ZrSi2CGe2 (space group P3m1) was studied in PBEsol, where its volume of the conventional unit cell equals 97.88 Å³ and its number of formula units Z equals 1.